First-principles data

- ReSb₄ (P1̄): DFT-PBEsol conventional cell volume (10 atoms) 260.3 Å³
- CuNb₇ (I4/mmm): GFN1-xTB (tight binding) conventional cell volume (Z = 2) 294.4 Å³, volume per atom 18.40 Å³
- NbVAu2 (P4/mmm): DFT-PBEsol conventional cell volume (Z = 1) 63.55 Å³, volume per atom 15.89 Å³
- PdTiGe (P6̄2m): DFT-r2SCAN conventional cell volume 139.9 Å³, number of atoms in the cell 9
- SnCdCu₂Se₄ (Ama2): DFT-r2SCAN conventional cell volume 790.4 Å³, number of formula units Z 4
- Cu₃PAs (P6̄m2): DFT-PBEsol conventional cell volume 84.59 Å³, number of atoms in the cell 5
- Ba4Pd3ZnP4 (R3): DFT-r2SCAN conventional cell volume (hexagonal axes, 36 atoms) 872.6 Å³
- In₃As₂ (P3̄m1): SOGGA11 conventional cell volume 129.4 Å³, number of formula units Z 1
- Li₈As₂Se (Immm): r2SCAN+rVV10 conventional cell volume 336.4 Å³, number of formula units Z 2
- Hf2CoGe (P21/m): HISS conventional cell volume 137.4 Å³, number of formula units Z 2
- ScB₃N₄ (Pmm2): rev-vdW-DF2 conventional cell volume 75.80 Å³, number of formula units Z 1
- BeGeP₂ (Pna2₁): DFT-r2SCAN conventional cell volume 280.2 Å³, number of atoms in the cell 16
- hexagonal MoP: DFT-PBE conventional cell volume 29.07 Å³, number of atoms in the cell 2, volume per atom 14.54 Å³
- chalcopyrite BeCN2 (I-42d): DFT-HSE06 conventional cell volume (16 atoms) 96.47 Å³
- Zn₂SSe (P3m1): SevenNet-l3i5 (machine-learned potential) conventional cell volume 87.92 Å³, number of formula units Z 1, volume per atom 21.98 Å³
- S (Cmme): rVV10 (remark: doubtful: it relaxed to a cell whose proportions differ from the given one's by over 8%) conventional cell volume (8 atoms) 196.3 Å³
- normal spinel In₂MgO₄: DFT-PBEsol conventional cell volume 734.2 Å³, number of formula units Z 8
- In₂PtTe₅ (R3̄m): r2SCAN+rVV10 conventional cell volume (hexagonal axes, Z = 12) 2714 Å³, volume per atom 28.27 Å³
- Zr₄SiGe₃ (Pmm2): DFT-PBEsol conventional cell volume 165.1 Å³, number of atoms in the cell 8
- BaPb3 (Pm-3m): r2SCAN+rVV10 conventional cell volume 130.0 Å³, number of formula units Z 1, volume per atom 32.49 Å³
- AgMgAuGeTe4 (I-4): DFT-r2SCAN conventional cell volume 505.9 Å³, number of atoms in the cell 16, volume per atom 31.62 Å³
- rocksalt LaP (Fm3̄m): SCAN conventional cell volume 223.1 Å³, number of atoms in the cell 8
- Mo₂Ta₃ (I4/mmm): DFT (LDA) conventional cell volume (Z = 2) 162.8 Å³
- Ni₄Fe₃ (Immm): DFT-r2SCAN conventional cell volume (Z = 2) 155.5 Å³, volume per atom 11.11 Å³
- half-Heusler BiPtY: DFT-r2SCAN conventional cell volume 301.0 Å³, number of formula units Z 4
- LiAlI4 (I41md): PET-OMat-S+D3(BJ) (machine-learned potential) conventional cell volume 1742 Å³, number of formula units Z 8
- L12 LaPd3 (Pm-3m): revPBE conventional cell volume (Z = 1) 77.44 Å³
- Al₃W₃Nb₂TaTi₃ (Imm2): HISS+SOC conventional cell volume 389.3 Å³, number of atoms in the cell 24, volume per atom 16.22 Å³
- VTa₃AsP₃ (Pmm2): DFT-PBEsol conventional cell volume (Z = 1) 121.8 Å³
- LaSbS (I4/mmm): r2SCAN+rVV10 conventional cell volume 315.7 Å³, number of atoms in the cell 12, volume per atom 26.31 Å³
- InAlLa₆C₂ (Fm3̄m): DFT-HSE06 conventional cell volume 1153 Å³, number of formula units Z 4
- bertrandite Be₄Si₂O₉H₂: r2SCAN+rVV10 conventional cell volume (68 atoms) 595.0 Å³